Computed values

- Cs₂MnF₆ (cesium hexafluoromanganate(IV)) in Fm3̄m: r²SCAN+U energy above the ground-state hull 0.0 meV atom⁻¹, ρ 4.03 g cm⁻³ [experiment: density = 4.068 g/cm³ (K2PtCl6 type, X-ray density)]
- La(OH)₂Cl in Pnma: DFT-r2SCAN energy above the ground-state hull 0.0 meV atom⁻¹, E_coh per atom 4.91 eV atom⁻¹, ρ 4.32 g cm⁻³
- H-type La2Si2O7 in P-1: DFT-r2SCAN energy above the ground-state hull 0.0 meV atom⁻¹, E_coh per atom 6.86 eV atom⁻¹, ρ 5.09 g cm⁻³ [experiment: La2Si2O7 (type G (pseudo-orthorhombic, P21/n), P21/c): density = 4.71 g/cm³ (powder, X-ray density)]
- Ag₂SnCl₆ in R3̄: r²SCAN+rVV10 energy above the ground-state hull 0.0 meV atom⁻¹, E_coh per atom 2.96 eV atom⁻¹, ρ 4.22 g cm⁻³, formation enthalpy with spin-orbit coupling -0.991 eV atom⁻¹